First-principles data

Calculations on Ca2Ni2O5 in P4/mmm (+3.6% biaxial strain in the (110) plane) with PBEsol+DMFT (remark: doubtful: differences from other cells or methods may come from unequal k-meshes, smearings or other settings) yield a quasiparticle mass enhancement factor m*/m_b of 3.218.